Task: estimate the SevenNet-l3i5 (machine-learned potential) result for NbNi₈ (I4/mmm, #139).
Answer: formation energy -0.1 eV/atom

Q: What does AM05 give for In2AsN (P4/mmm) (at 8 GPa)?
A: The lowest optical phonon at the zone centre (negative if imaginary) is -119.8 cm⁻¹.

Q: What does r2SCAN give for Hf₂ZnN (R-3m, #166)?
A: The volume is 15 Å³/atom.

Task: estimate the r2SCAN result for Hf₄ZrGa (C2/m, #12).
Answer: nearest neighbours (Hf–Ga) 2.96 Å, nearest neighbours (Hf–Hf) 2.98 Å and nearest neighbours (Hf–Zr) 3.06 Å

Task: estimate the r2SCAN result for CaYCu₂Ge₂ (P-3m1, #164).
Answer: absorption of a small sphere in water (400 to 700 nm) 30 μm²/μm³ and absorption of a small sphere in water (700 to 1350 nm) 5.4 μm²/μm³

Task: estimate the r2SCAN result for La₃PtGe (Pnma, #62).
Answer: states at Fermi level with spin-orbit coupling 0.84 per eV per atom

Q: What does PBEsol give for La8Hf15FeIr16 (P-4m2) (remark: the magnetic order is undecided)?
A: The largest atomic moment is 2.49 μB, the magnetisation is 0.02 T, the size of the spin polarisation at Fermi level is 1 % and the lead of parallel spins over the best other order is 1 meV per magnetic atom.

Task: estimate the PBEsol result for Cr2Ir2C (R-3m).
Answer: shear modulus 204 GPa and Young's modulus 511 GPa

Task: estimate the LDA (VWN) result for Ti₅Pt₃ (P-4m2, #115).
Answer: density of states within about 0.2 eV of the Fermi level 0.791 states/eV per atom

Task: estimate the r2SCAN result for ZnGa₅O₈ (F-43m, #216).
Answer: wavelength (dip in reflectance) 560 nm and reflectance (dip in reflectance) 1 %

Q: What does PBEsol give for Cd₂Zn₃Te₅ (I-4m2, #119)?
A: The elastic constant C13 is 38.38 GPa, the elastic constant C33 is 63.82 GPa, the elastic constant C44 is 25.57 GPa, the Poisson's ratio (Hill average) is 0.319, the longitudinal speed of sound in a polycrystal is 3.519 km/s and the transverse speed of sound in a polycrystal is 1.815 km/s.

Q: What does r2SCAN+rVV10 give for CsTl₂HgCl₅ (I4/mcm, #140)?
A: The mean Bader charge (Cs) is 0.87 e, the mean Bader charge (Tl) is 0.75 e, the mean Bader charge (Hg) is 0.85 e and the mean Bader charge (Cl) is -0.64 e.

Task: estimate the PBEsol+DMFT result for D03 Fe₃Ga.
Answer: largest lasting moment of a d shell in the paramagnet 2.265 μB and largest instantaneous moment of a d shell 2.569 μB

Task: estimate the SOGGA result for Cl_Se (6-fold site) in K₂PbZrSe₄ (P2/m, #10) (substituted fraction x = 1/16).
Answer: theoretical gap between filled and empty levels 0.167 eV

Task: estimate the HSE06 result for Li₇Nb₁₂O₂₄ (P-1, #2).
Answer: theoretical gap of one spin 0.71 eV

Q: What does r2SCAN give for A-type Pm₂O₃?
A: The formation energy is -3.7 eV/atom.

Task: estimate the r2SCAN result for MnAgZn₂ (Fm-3m, #225).
Answer: permittivity at 633 nm (ε1) -8.6 and permittivity at 633 nm (ε2) 6.7

Q: What does r2SCAN give for Sc₃Zr₃TaN₈ (C2/m, #12)?
A: The least plasma energy over polarisations is 4.43 eV, the ratio of the second-greatest to the greatest of the three principal plasma energies is 0.95, the share of sunlight that a flat surface absorbs is 56 %, the transmittance of daylight through a film 10 nm thick is 84 %, the plasmonic quality −ε1/ε2 at 633 nm is 0.00 and the reflectance at 633 nm is 8 %.

Task: estimate the PBEsol result for K₂FeGeTe₄ (I-42m, #121) (+0.5% strain applied along the [001] axis) (remark: without LO-TO splitting).
Answer: highest zone-center phonon 242 cm-1

Task: estimate the HSE06 under pressure (with r2SCAN+rVV10's cells and pressures) result for Cs₂ErInBr₂Cl₄ (P4/mnc, #128) (remark: 4f levels left out).
Answer: least direct HSE06 gap's slope with the logarithm of the volume 4.05 eV

Task: estimate the r2SCAN result for Y₄SiTeS₂ (P2/m, #10).
Answer: interband ε2 (0.5 eV) 11, interband ε2 (0.75 eV) 7.9, interband ε2 (1 eV) 7.2, interband ε2 (1.25 eV) 8.6, interband ε2 (1.5 eV) 7.3 and interband ε2 (2 eV) 8.2

Task: estimate the r2SCAN result for the N_Si–N_Si complex in Si.
Answer: binding energy (positive if they attract) (N_Si(0) + N_Si(0) → N_Si–N_Si(0)) 2.49 eV

Task: estimate the r2SCAN result for La₅Sn₃Br (P6₃/mcm, #193).
Answer: states at Fermi level with spin-orbit coupling 0.43 per eV per atom

Task: estimate the r2SCAN result for Pd₆Au₅In (Cmmm, #65).
Answer: electrons per atom (filled shells, Pd 4d) 9.4, band centre from the Fermi level (filled shells, Pd 4d) -2.20 eV, electrons per atom (filled shells, Au 5d) 9.7, band centre from the Fermi level (filled shells, Au 5d) -3.91 eV, electrons per atom (filled shells, In 5s) 1.1 and band centre from the Fermi level (filled shells, In 5s) -6.22 eV

Task: estimate the r2SCAN+rVV10 result for Cs₂Mg₂BiP (P4mm, #99).
Answer: distance to the next valence band 0.00 eV

Task: estimate the r2SCAN+rVV10 result for La2InGaSe5 (Cmc21).
Answer: mean Bader basin volume (La) 22.4 Å³, mean Bader basin volume (In) 29.3 Å³, mean Bader basin volume (Ga) 14.4 Å³ and mean Bader basin volume (Se) 32.9 Å³

Task: estimate the r2SCAN+U result for Gd2Ni2O5 (P4/mmm).
Answer: bulk modulus 149 GPa

Q: What does r2SCAN+rVV10 give for Sn₃Se₂S (P-3m1, #164)?
A: The mean Bader charge (Sn) is 0.96 e, the mean Bader charge (Se) is -0.92 e and the mean Bader charge (S) is -1.04 e.

Task: estimate the r2SCAN result for the 119Sn Mössbauer parameters of Ti₄SnC₂Bi (P-6m2, #187).
Answer: isomer shift against CaSnO3 or SnO2 (Sn) 2.08 mm/s, quadrupole splitting (Sn) 2.53 mm/s, field gradient Vzz (Sn) -30.5 ×10²¹ V/m² and field gradient's asymmetry (Sn) 0.00

Task: estimate the r2SCAN shifted to the HSE06 gap result for Na₃BO₃ (P2₁/c, #14).
Answer: refractive index at 589 nm (along b) 1.51, refractive index at 589 nm (at 61° from a) 1.54 and refractive index at 589 nm (at 27° from c) 1.54

Q: What does r2SCAN+rVV10 give for Al2Sn3N4 (P3m1)?
A: The volume is 15 Å³/atom.

Task: estimate the r2SCAN with HSE06 band edges result for interstitial O in BaAl2O(BO3)2 (R32).
Answer: transition level above valence band (+1/0) 0.87 eV, transition level below conduction band (+1/0) 5.51 eV, transition level above valence band (0/-1) 3.06 eV, transition level below conduction band (0/-1) 3.32 eV, transition level above valence band (-1/-2) 3.57 eV and transition level below conduction band (-1/-2) 2.81 eV